* Zn2Hg2SSe3 (P3m1, #156): MACE-MPA-0 (machine-learned potential) elastic stiffness coefficient c44 14.60 GPa, Poisson's ratio from the Hill-averaged bulk and shear moduli 0.340, isotropic aggregate VP 3.367 km s⁻¹, transverse acoustic velocity vT in polycrystalline form 1.659 km s⁻¹, Debye temperature ΘD from the average sound velocity 186.6 K
* CsRb3S2 (cesium rubidium sulfide) (P-4m2, #115): PET-OMat-S (machine-learned potential) elastic stiffness coefficient c44 5.10 GPa, Poisson's ratio from the Hill-averaged bulk and shear moduli 0.300, isotropic aggregate VP 2.823 km s⁻¹, transverse acoustic velocity vT in polycrystalline form 1.509 km s⁻¹, Debye temperature ΘD from the average sound velocity 144.6 K
* MnCoP (manganese cobalt phosphide) (P-62m, #189), using the MnRhP cell parameters: SevenNet-l3i5 (machine-learned potential) elastic stiffness coefficient c44 54.89 GPa, Poisson's ratio from the Hill-averaged bulk and shear moduli 0.274, isotropic aggregate VP 5.429 km s⁻¹, transverse acoustic velocity vT in polycrystalline form 3.027 km s⁻¹, Debye temperature ΘD from the average sound velocity 430.1 K
* intermetallic IrCo4Ni2 (R3m, #160): PET-OMat-S (machine-learned potential) elastic stiffness coefficient c44 90.29 GPa, Poisson's ratio from the Hill-averaged bulk and shear moduli 0.274, isotropic aggregate VP 5.583 km s⁻¹, transverse acoustic velocity vT in polycrystalline form 3.113 km s⁻¹, Debye temperature ΘD from the average sound velocity 455.6 K
* KGeP (R3m, #160): PET-OMat-S (machine-learned potential) elastic stiffness coefficient c44 18.59 GPa, Poisson's ratio from the Hill-averaged bulk and shear moduli 0.219, isotropic aggregate VP 4.585 km s⁻¹, transverse acoustic velocity vT in polycrystalline form 2.751 km s⁻¹, Debye temperature ΘD from the average sound velocity 305.8 K
* LiTaIrAl (F-43m): GGA-PBEsol elastic stiffness coefficient c44 145.5 GPa, Poisson's ratio from the Hill-averaged bulk and shear moduli 0.265, isotropic aggregate VP 5.286 km s⁻¹, transverse acoustic velocity vT in polycrystalline form 2.989 km s⁻¹, Debye temperature ΘD from the average sound velocity 408.4 K
* Hf3ZrSe4H8 (R3m): PET-OMAD-S (machine-learned potential) elastic stiffness coefficient c44 78.90 GPa, maximum phonon frequency at Γ (simulation cell) 1407 cm-1, mixing energy relative to HfSeH2 and ZrSeH2 in the R3m structure 0.085 meV per atom, Poisson's ratio from the Hill-averaged bulk and shear moduli 0.206, isotropic aggregate VP 5.503 km s⁻¹, transverse acoustic velocity vT in polycrystalline form 3.348 km s⁻¹
* PtNiGe2Si2 (R-3m, #166): SevenNet-0 (machine-learned potential) elastic stiffness coefficient c44 18.76 GPa, Poisson's ratio from the Hill-averaged bulk and shear moduli 0.437, isotropic aggregate VP 4.344 km s⁻¹, transverse acoustic velocity vT in polycrystalline form 1.454 km s⁻¹, Debye temperature ΘD from the average sound velocity 196.0 K
* NbCo4Pt (F-43m): GGA-PBEsol elastic stiffness coefficient c44 103.3 GPa, largest local spin magnetic moment μ_spin 1.162 μB, magnetocrystalline anisotropy energy (positive for an easy axis) 0.000 meV per atom, Ku 0.000 MJ/m³, mL (most magnetic element) 0.051 μB, Poisson's ratio from the Hill-averaged bulk and shear moduli 0.305
* intermetallic TaCo2Cu (P4/mmm, #123): EAM (force field) (remark: doubtful: it relaxed to a cell whose proportions differ from the given one's by over 8%) elastic stiffness coefficient c44 111.7 GPa, Poisson's ratio from the Hill-averaged bulk and shear moduli 0.341, isotropic aggregate VP 5.065 km s⁻¹, transverse acoustic velocity vT in polycrystalline form 2.487 km s⁻¹, Debye temperature ΘD from the average sound velocity 359.4 K
* intermetallic PtCo2PdNi4 (P-4m2, #115): SevenNet-l3i5 (machine-learned potential) elastic stiffness coefficient c44 99.50 GPa, Poisson's ratio from the Hill-averaged bulk and shear moduli 0.331, isotropic aggregate VP 5.257 km s⁻¹, transverse acoustic velocity vT in polycrystalline form 2.644 km s⁻¹, Debye temperature ΘD from the average sound velocity 384.5 K
* Cu5SnGe (copper tin germanide) (P4/mmm, #123): PET-OMat-S (machine-learned potential) elastic stiffness coefficient c44 37.59 GPa, Poisson's ratio from the Hill-averaged bulk and shear moduli 0.368, isotropic aggregate VP 4.232 km s⁻¹, transverse acoustic velocity vT in polycrystalline form 1.932 km s⁻¹, Debye temperature ΘD from the average sound velocity 264.0 K
* Ba4Zn6TlSiSn8 (I-42m, #121): PET-OMat-S (machine-learned potential) elastic stiffness coefficient c44 24.01 GPa, Poisson's ratio from the Hill-averaged bulk and shear moduli 0.333, isotropic aggregate VP 3.072 km s⁻¹, transverse acoustic velocity vT in polycrystalline form 1.538 km s⁻¹, Debye temperature ΘD from the average sound velocity 170.0 K
* intermetallic Ti6SnBi2 (P-62m, #189): r²SCAN elastic stiffness coefficient c44 42.29 GPa, Poisson's ratio from the Hill-averaged bulk and shear moduli 0.372, isotropic aggregate VP 4.414 km s⁻¹, transverse acoustic velocity vT in polycrystalline form 1.992 km s⁻¹, Debye temperature ΘD from the average sound velocity 247.1 K
* intermetallic La12NiAuIn4 (P-62m, #189): PET-OMat-S (machine-learned potential) elastic stiffness coefficient c44 16.77 GPa, Poisson's ratio from the Hill-averaged bulk and shear moduli 0.346, isotropic aggregate VP 2.748 km s⁻¹, transverse acoustic velocity vT in polycrystalline form 1.333 km s⁻¹, Debye temperature ΘD from the average sound velocity 140.6 K
* intermetallic Ir3Au (R-3m, #166): MACE-MPA-0 (machine-learned potential) elastic stiffness coefficient c44 56.72 GPa, Poisson's ratio from the Hill-averaged bulk and shear moduli 0.344, isotropic aggregate VP 4.421 km s⁻¹, transverse acoustic velocity vT in polycrystalline form 2.158 km s⁻¹, Debye temperature ΘD from the average sound velocity 292.1 K
* CdHgSe2 (cadmium mercury selenide) (R3m, #160): PET-OMat-S+D3(BJ) (machine-learned potential) elastic stiffness coefficient c44 11.76 GPa, Poisson's ratio from the Hill-averaged bulk and shear moduli 0.370, isotropic aggregate VP 3.140 km s⁻¹, transverse acoustic velocity vT in polycrystalline form 1.427 km s⁻¹, Debye temperature ΘD from the average sound velocity 155.7 K
* InGa2Al2N5 (indium gallium aluminum nitride) (R3m, #160): PET-OMat-S (machine-learned potential) elastic stiffness coefficient c44 80.89 GPa, Poisson's ratio from the Hill-averaged bulk and shear moduli 0.254, Vickers hardness HV from an empirical formula 14.41 GPa, isotropic aggregate VP 7.472 km s⁻¹, transverse acoustic velocity vT in polycrystalline form 4.292 km s⁻¹, Debye temperature ΘD from the average sound velocity 617.8 K
* MnFe4Co2Pd (I4/mmm): MACE-MPA-0 (machine-learned potential) elastic stiffness coefficient c44 132.7 GPa, Poisson's ratio from the Hill-averaged bulk and shear moduli 0.341, isotropic aggregate VP 5.355 km s⁻¹, transverse acoustic velocity vT in polycrystalline form 2.631 km s⁻¹, Debye temperature ΘD from the average sound velocity 381.3 K
* Ba2MgZnN (barium magnesium zinc nitride) (P4/mmm, #123): SevenNet-l3i5 (machine-learned potential) elastic stiffness coefficient c44 16.60 GPa, Poisson's ratio from the Hill-averaged bulk and shear moduli 0.243, isotropic aggregate VP 3.277 km s⁻¹, transverse acoustic velocity vT in polycrystalline form 1.911 km s⁻¹, Debye temperature ΘD from the average sound velocity 205.8 K
* BaAgGaGe2 (barium silver gallium germanide) (I-4m2, #119): PET-MAD-S 1.6 (machine-learned potential) elastic stiffness coefficient c44 34.17 GPa, Poisson's ratio from the Hill-averaged bulk and shear moduli 0.299, isotropic aggregate VP 3.633 km s⁻¹, transverse acoustic velocity vT in polycrystalline form 1.944 km s⁻¹, Debye temperature ΘD from the average sound velocity 228.0 K
* Cd3Sn3S4Se2 (P3m1): r²SCAN elastic stiffness coefficient c44 34.02 GPa, Poisson's ratio from the Hill-averaged bulk and shear moduli 0.309, isotropic aggregate VP 4.223 km s⁻¹, transverse acoustic velocity vT in polycrystalline form 2.220 km s⁻¹, Debye temperature ΘD from the average sound velocity 259.1 K
* intermetallic Ti5Mo4Ni (P4/mmm, #123): PET-OMat-S (machine-learned potential) elastic stiffness coefficient c44 6.87 GPa, Poisson's ratio from the Hill-averaged bulk and shear moduli 0.452, isotropic aggregate VP 4.988 km s⁻¹, transverse acoustic velocity vT in polycrystalline form 1.470 km s⁻¹, Debye temperature ΘD from the average sound velocity 200.6 K
* intermetallic HfTiSn4Al6 (I-42m, #121): PET-MAD-S 1.6 (machine-learned potential) elastic stiffness coefficient c44 50.39 GPa, Poisson's ratio from the Hill-averaged bulk and shear moduli 0.243, isotropic aggregate VP 4.958 km s⁻¹, transverse acoustic velocity vT in polycrystalline form 2.889 km s⁻¹, Debye temperature ΘD from the average sound velocity 352.6 K
* InAl2PAs2 (I-4m2, #119): GFN1-xTB (tight binding) elastic stiffness coefficient c44 14.24 GPa, Poisson's ratio from the Hill-averaged bulk and shear moduli 0.378, Vickers hardness HV from an empirical formula 2.605 GPa, isotropic aggregate VP 4.593 km s⁻¹, transverse acoustic velocity vT in polycrystalline form 2.037 km s⁻¹, Debye temperature ΘD from the average sound velocity 239.7 K
* intermetallic Ti4HfRu (P4/mmm, #123): PET-MAD-S 1.6 (machine-learned potential) elastic stiffness coefficient c44 72.69 GPa, Poisson's ratio from the Hill-averaged bulk and shear moduli 0.279, isotropic aggregate VP 4.812 km s⁻¹, transverse acoustic velocity vT in polycrystalline form 2.665 km s⁻¹, Debye temperature ΘD from the average sound velocity 341.9 K
* Sr2AuO2Cl (R-3m, #166): PET-OMAD-S (machine-learned potential) elastic stiffness coefficient c44 13.08 GPa, Poisson's ratio from the Hill-averaged bulk and shear moduli 0.358, isotropic aggregate VP 3.655 km s⁻¹, transverse acoustic velocity vT in polycrystalline form 1.718 km s⁻¹, Debye temperature ΘD from the average sound velocity 206.6 K
* intermetallic TaW4 (I4/mmm, #139): EAM (force field) elastic stiffness coefficient c44 143.7 GPa, Poisson's ratio from the Hill-averaged bulk and shear moduli 0.293, isotropic aggregate VP 4.955 km s⁻¹, transverse acoustic velocity vT in polycrystalline form 2.683 km s⁻¹, Debye temperature ΘD from the average sound velocity 352.3 K; vs observed: Ta0.20W0.80 (alloy, A2 (bcc), Im-3m): Debye temperature = 354 K (calorimetric, low-temperature limit)
* Ti6RuAlC4 (P-6m2): PET-MAD-S 1.6 (machine-learned potential) elastic stiffness coefficient c44 71.73 GPa, Poisson's ratio from the Hill-averaged bulk and shear moduli 0.272, isotropic aggregate VP 7.759 km s⁻¹, transverse acoustic velocity vT in polycrystalline form 4.346 km s⁻¹, Debye temperature ΘD from the average sound velocity 623.9 K
* CoNi4 (R-3m): SevenNet-l3i5 (machine-learned potential) elastic stiffness coefficient c44 81.76 GPa, Poisson's ratio from the Hill-averaged bulk and shear moduli 0.319, isotropic aggregate VP 6.205 km s⁻¹, transverse acoustic velocity vT in polycrystalline form 3.199 km s⁻¹, Debye temperature ΘD from the average sound velocity 482.7 K
* intermetallic Zr8NiRuGa2 (P422, #89): GGA-PBEsol elastic stiffness coefficient c44 23.61 GPa, Poisson's ratio from the Hill-averaged bulk and shear moduli 0.388, isotropic aggregate VP 4.616 km s⁻¹, transverse acoustic velocity vT in polycrystalline form 1.974 km s⁻¹, Debye temperature ΘD from the average sound velocity 248.1 K
* intermetallic NbAgAu (P63/mmc, #194): MACE-MPA-0 (machine-learned potential) elastic stiffness coefficient c44 29.77 GPa, Poisson's ratio from the Hill-averaged bulk and shear moduli 0.349, isotropic aggregate VP 4.239 km s⁻¹, transverse acoustic velocity vT in polycrystalline form 2.042 km s⁻¹, Debye temperature ΘD from the average sound velocity 263.6 K